Computed values

r2SCAN predicts that CaNbGa4S [P4/nmm] has a volume per atom of 19 Å³ per atom.

HSE06 predicts that CeHfO6Sr2 [P21/c] has a computed minimum vertical gap between the valence and conduction bands of 4.32 eV and a computed band gap in the presence of spin-orbit coupling of 4.23 eV.

r2SCAN gives Y6RhO12 [R-3] a bulk/shear modulus ratio of 2.27, a longitudinal speed of sound of 6.72 km/s, a shear wave velocity of 3.54 km/s, a mean acoustic wave velocity of 3.96 km/s, a characteristic Debye temperature Θ of 496 K and a theoretical minimum κL of 1.4 W/mK.

r2SCAN predicts that CCeN4U4 [R-3m] has a magnetization M of 0.0 μ_B/atom.

r2SCAN predicts that CoNb2S4 [Pnnm] has a dNN(Co–S) of 2.38 Å and a dNN(Nb–S) of 2.48 Å.

r2SCAN predicts that AlO12P4Tl [C2/m] has a volume per atom of 14 Å³ per atom.

r2SCAN predicts that NbFeB3 [Cmcm] has a free-carrier plasma frequency of 3.19 eV, a root mean square (RMS) electron velocity on the Fermi surface of 3.33 ×10⁵ m/s, a bulk resistivity × electron mean free path of 17.4 ×10⁻¹⁶ Ω m², a minimum plasma energy ħω_p of 2.68 eV, a maximum plasma energy ħω_p of 3.86 eV and a ρλ along the most favorable axis of 12.4 ×10⁻¹⁶ Ω m².

r2SCAN predicts that Au4InSrZn [I-4m2] has a partial DOS of Sr 4d states at EF per eV and Sr atom of 0.50, a partial DOS of Au 5d states at EF per eV and Au atom of 0.069, a partial DOS of Zn 3d states at EF per eV and Zn atom of 0.007, a partial DOS of In 5s states at EF per eV and In atom of 0.11 and a partial DOS of In 5p states at EF per eV and In atom of 0.45.

r2SCAN shifted to the HSE06 gap gives ordered Mg0.5Zn0.5S [Pna21] a threshold energy for direct absorption of 1 per micrometer of 4.05 eV, a computed absorption onset relative to the band gap of 0.02 eV, a threshold energy for direct absorption of 10 per micrometer of 5.10 eV, a direct absorption coefficient at 589 nm of 0.00 per μm and an ideal solar conversion efficiency of a 0.5 micron thick PV cell without phonon-assisted absorption of 0.0 %.

r2SCAN gives Au2Na6Pd [R-3m] a CIE 1976 lightness of 83, a CIELAB red-green coordinate a* of -3, a b* (CIELAB color) of 10 and a CIELAB chroma of 11.

r2SCAN gives monoclinic FeGeU [P21/m] a dNN(U–Fe) of 2.07 Å, a dNN(Fe–Ge) of 2.47 Å and a dNN(U–Ge) of 2.92 Å.

HSE06 gives C18H10FeN4 [P-1] a computed band gap of 2.0 eV.

r2SCAN predicts that Ac2PuH8 [Immm] has an energy above hull (E_hull) of 37 meV/atom, a cohesive energy per atom of 3.26 eV atom⁻¹, a ρ_calc of 8.43 g/cm³ and a formation energy per atom including spin-orbit coupling of -0.615 eV atom⁻¹.

r2SCAN+D3(BJ) predicts that Mo2S5TeW [P3m1] (+0.5% biaxial strain parallel to (0001)) has a lowest Γ-point phonon frequency excluding acoustic modes (imaginary reported as negative) of 22.83 cm⁻¹.

r2SCAN predicts that the (010) surface of TiVO4 [Imm2] (3.8 Å film) (remark: doubtful) has a magnetization M of 0.2 μ_B/atom.

r2SCAN predicts that a (1 2 1)-oriented surface of Ge4Pd4Tm3 [Immm] (remark: on (121), with the saddle 0.57 eV below the gas) has a r2SCAN E_act for surface dissociation of H2O (gas-phase initial state) of 0.00 eV.